Computed values

r²SCAN+rVV10 predicts that Ba2YSe3 (C2/m) has a rms displacement at 298 K (Ba, a) of 0.101 Å, a rms displacement at 298 K (Ba, b) of 0.100 Å, a rms displacement at 298 K (Ba, c) of 0.100 Å, a rms displacement at 298 K (Y, a) of 0.099 Å, a rms displacement at 298 K (Y, b) of 0.098 Å and a rms displacement at 298 K (Y, c) of 0.097 Å.

HSE gives Cs2RhO3 (Cmcm) a calculated least direct gap of 2.10 eV.

r²SCAN gives Hg3BeS4 (I-42m) a density of 6.84 g/cm³, an energy above competing phases of 50 meV/atom and a cohesive energy of 2.56 eV/atom.

r²SCAN predicts that Mn3RhS6 (R-3) has a plasma frequency of 1.41 eV, a rms Fermi velocity of 1.84 ×10⁵ m/s, a resistivity times mean free path of 51.1 ×10⁻¹⁶ Ω m², a lowest plasma frequency of 1.35 eV, a highest plasma frequency of 1.53 eV and a resistivity times mean free path along best axis of 45.3 ×10⁻¹⁶ Ω m².

mBEEF predicts that Sr2AsBr (R-3m) (+2.4% biaxial strain in the (0001) plane) has a calculated band gap of 2.26 eV.

r²SCAN gives MgCd4Zn2Te7 (Imm2) (-1% uniaxial strain along [100]) a calculated smallest direct gap of 1.417 eV.

r²SCAN+U+rVV10 predicts that Na2CdMnBr6 (R3) has an electron mass (in the ab plane) of 0.45 m_e and an electron mass (along c) of 0.36 m_e.

r²SCAN+U shifted to the HSE06 gap gives SrNi2(PO4)2 (R-3) a refractive index at long wavelengths of 1.75, an electronic permittivity of 3.05, a refractive index at 589 nm of 1.76, a birefringence at long wavelengths of 0.003, a birefringence at 589 nm of 0.003 and a Abbe number of 58.